Calculated properties

crystal, symmetry, case, lab value, theory, result
RhSn2, Fm-3m, -, -, PBEsol+DMFT, Sommerfeld constant 2.724 mJ/(mol K²)
NiTa2S6, C2/m, "sheet, 1 layer", -, PBEsol+DMFT, Sommerfeld constant 4.257 mJ/(mol K²)
NbGe, "P2_13, cubic", -, -, r2SCAN meta-GGA, E above hull 69 meV atom⁻¹; cohesive energy 5.54 eV per atom; DOS at EF 0.38 per eV per atom; unenhanced Sommerfeld coefficient γ 1.80 mJ/(mol K²); theoretical density 8.12 g/cc
V3NbCo2, "P4/mmm, tetragonal", -, -, PBEsol+DMFT, Sommerfeld constant 43.716 mJ/(mol K²)
BaPd2Bi2, "P4/nmm, tetragonal", -, -, r2SCAN+rVV10, E above hull 0.0 meV atom⁻¹; cohesive energy 3.94 eV per atom; DOS at EF 0.53 per eV per atom; unenhanced Sommerfeld coefficient γ 6.25 mJ/(mol K²); theoretical density 9.79 g/cc; ΔEf with SOC -0.666 eV per atom
AlH3, R-3c, -, "heat capacity 40.2 J/(mol K) (single crystal, 298 K)", r2SCAN meta-GGA, isochoric heat capacity CV at T = 50 K 2.4 J/(mol K); isochoric heat capacity CV at T = 100 K 10.0 J/(mol K); isochoric heat capacity CV at T = 200 K 24.8 J/(mol K); isochoric heat capacity CV at T = 298 K 38.0 J/(mol K); isochoric heat capacity CV at T = 600 K 66.4 J/(mol K); isochoric heat capacity CV at T = 1000 K 83.2 J/(mol K)
ordered Bi2Te2.5S0.5, "Cm, monoclinic", -, -, r2SCAN+rVV10, S_vib(50 K) 54.0 J/(mol K); S_vib(100 K) 118.0 J/(mol K); S_vib(200 K) 197.0 J/(mol K); S_vib(298 K) 245.5 J/(mol K); S_vib(600 K) 332.0 J/(mol K); S_vib(1000 K) 395.5 J/(mol K)
NiSe, "R-3m, rhombohedral", "two-dimensional crystal, 3 monolayers", -, PBEsol+DMFT, Sommerfeld constant 4.812 mJ/(mol K²)